{"compound": "CdMgGe2P4", "space_group": "I-4, no. 82", "system": "cadmium–magnesium anti-site defect pair, charge: 0", "method": "r²SCAN", "energy to exchange two nearby atoms [eV]": 0.02}
{"compound": "BiCu3S4", "space_group": "I-42m", "system": "Bi and Cu on each other's sites, charge: 0", "method": "r²SCAN", "energy to exchange two nearby atoms [eV]": 0.76}
{"compound": "Al6Sr13Si8O", "space_group": "C2/m, no. 12", "system": "aluminum–silicon anti-site defect pair, charge: 0", "method": "r²SCAN", "energy to exchange two nearby atoms [eV]": 0.30}